Task: estimate the r2SCAN+rVV10 result for non-crystalline HfO$_2$-ZrO$_2$-Y$_2$O$_3$-Sc$_2$O$_3$ (34.1 mol% ZrO$_2$, 12.2 mol% Y$_2$O$_3$ and 9.8 mol% Sc$_2$O$_3$, balance HfO$_2$) (remark: a learned potential made the glass).
Answer: dielectric constant (electronic part) 4.36 and ε(0) 21.4

Task: estimate the r2SCAN+rVV10 result for amorphous Sn78Zn15Ga7 oxide (remark: a learned potential made the glass).
Answer: dielectric constant (electronic part) 4.24 and ε(0) 14.5

Task: estimate the r2SCAN+rVV10 result for non-crystalline Sn$_{0.61}$Zn$_{0.39}$O$_{1.61}$ (remark: a learned potential made the glass).
Answer: dielectric constant (electronic part) 4.32 and ε(0) 15.3

Task: estimate the r2SCAN+rVV10 result for non-crystalline In$_2$O$_3$-Ga$_2$O$_3$-ZnO-SnO$_2$ (23.3 mol% ZnO, 21.7 mol% SnO$_2$ and 14 mol% Ga$_2$O$_3$, balance In$_2$O$_3$) (remark: a learned potential made the glass).
Answer: dielectric constant (electronic part) 4.29 and ε(0) 15.1

Q: What does r2SCAN+rVV10 give for amorphous Ta54Ti36Bi10 oxide (remark: a learned potential made the glass)?
A: The dielectric constant (electronic part) is 4.96 and the ε(0) is 28.3.

Task: estimate the r2SCAN+rVV10 result for non-crystalline Nb$_2$O$_5$/ZrO$_2$/Ga$_2$O$_3$-doped TiO$_2$ (9.8 mol% Nb$_2$O$_5$, 8 mol% ZrO$_2$ and 5.2 mol% Ga$_2$O$_3$) (remark: a learned potential made the glass).
Answer: dielectric constant (electronic part) 5.23 and ε(0) 29.0

Task: estimate the r2SCAN+rVV10 result for non-crystalline TiO$_2$-HfO$_2$ (35 mol% HfO$_2$, balance TiO$_2$) (remark: a learned potential made the glass).
Answer: dielectric constant (electronic part) 5.14 and ε(0) 24.5

Task: estimate the r2SCAN+rVV10 result for non-crystalline Hf$_{0.89}$La$_{0.11}$O$_{1.8}$N$_{0.09}$ (remark: a learned potential made the glass).
Answer: dielectric constant (electronic part) 4.52 and ε(0) 21.3

Task: estimate the r2SCAN+rVV10 result for amorphous B44Si39Ca17 oxide (remark: a learned potential made the glass).
Answer: dielectric constant (electronic part) 2.37 and ε(0) 5.44

Q: What does r2SCAN+rVV10 give for amorphous Ge29Sb18Se53 (remark: a learned potential made the glass)?
A: The dielectric constant (electronic part) is 10.6 and the ε(0) is 21.6.

Task: estimate the r2SCAN+rVV10 result for amorphous Sn45Al28In27 oxide (remark: a learned potential made the glass).
Answer: dielectric constant (electronic part) 3.93 and ε(0) 14.1

Q: What does r2SCAN+rVV10 give for amorphous Si34Ge8Se58 (remark: a learned potential made the glass)?
A: The dielectric constant (electronic part) is 5.96 and the ε(0) is 8.26.

Task: estimate the r2SCAN+rVV10 result for non-crystalline Nb$_2$O$_5$-TiO$_2$-SiO$_2$ (30.7 mol% Nb$_2$O$_5$ and 19.6 mol% SiO$_2$, balance TiO$_2$) (remark: a learned potential made the glass).
Answer: dielectric constant (electronic part) 4.37 and ε(0) 19.9

Task: estimate the r2SCAN+rVV10 result for non-crystalline Sc$_2$O$_3$-Ta$_2$O$_5$ (50 mol% Ta$_2$O$_5$, balance Sc$_2$O$_3$) (remark: a learned potential made the glass).
Answer: dielectric constant (electronic part) 4.55 and ε(0) 21.0

Q: What does r2SCAN+rVV10 give for amorphous Zn67Ge25In8 oxide (remark: a learned potential made the glass)?
A: The dielectric constant (electronic part) is 3.74 and the ε(0) is 12.1.

Task: estimate the r2SCAN+rVV10 result for non-crystalline SnO$_2$-Ga$_2$O$_3$-In$_2$O$_3$-WO$_3$ (14.1 mol% Ga$_2$O$_3$, 14.1 mol% In$_2$O$_3$ and 11.5 mol% WO$_3$, balance SnO$_2$) (remark: a learned potential made the glass).
Answer: dielectric constant (electronic part) 4.21 and ε(0) 15.4

Q: What does r2SCAN+rVV10 give for non-crystalline ZrO$_2$-Bi$_2$O$_3$-TiO$_2$ (22.4 mol% TiO$_2$ and 17.6 mol% Bi$_2$O$_3$, balance ZrO$_2$) (remark: a learned potential made the glass)?
A: The dielectric constant (electronic part) is 4.99 and the ε(0) is 28.0.

Task: estimate the r2SCAN+rVV10 result for amorphous Hf38Zr29La21Mg12 oxynitride with 40% N (remark: a learned potential made the glass).
Answer: dielectric constant (electronic part) 5.42 and ε(0) 24.9

Q: What does r2SCAN+rVV10 give for non-crystalline Al$_2$O$_3$-Ta$_2$O$_5$-HfO$_2$ (33.3 mol% Ta$_2$O$_5$ and 29.1 mol% HfO$_2$, balance Al$_2$O$_3$) (remark: a learned potential made the glass)?
A: The dielectric constant (electronic part) is 3.78 and the ε(0) is 14.4.

Task: estimate the r2SCAN+rVV10 result for non-crystalline SiO$_2$-Al$_2$O$_3$-ZrO$_2$ (17.6 mol% Al$_2$O$_3$ and 14.1 mol% ZrO$_2$, balance SiO$_2$) (remark: a learned potential made the glass).
Answer: dielectric constant (electronic part) 2.44 and ε(0) 5.76

Task: estimate the r2SCAN+rVV10 result for non-crystalline La$_2$O$_3$-Ga$_2$O$_3$ (40 mol% Ga$_2$O$_3$, balance La$_2$O$_3$) (remark: a learned potential made the glass).
Answer: dielectric constant (electronic part) 3.97 and ε(0) 20.8

Task: estimate the r2SCAN+rVV10 result for non-crystalline Si$_{0.91}$B$_{0.09}$O$_{0.13}$N$_{1.21}$ (remark: a learned potential made the glass).
Answer: dielectric constant (electronic part) 3.94 and ε(0) 8.14

Task: estimate the r2SCAN+rVV10 result for non-crystalline BaO-doped SiO$_2$ (11 mol% BaO) (remark: a learned potential made the glass).
Answer: dielectric constant (electronic part) 2.33 and ε(0) 5.43

Q: What does r2SCAN+rVV10 give for non-crystalline SnO$_2$-In$_2$O$_3$-ZnO-WO$_3$ (19.9 mol% ZnO, 17 mol% In$_2$O$_3$ and 11.7 mol% WO$_3$, balance SnO$_2$) (remark: a learned potential made the glass)?
A: The dielectric constant (electronic part) is 4.29 and the ε(0) is 16.5.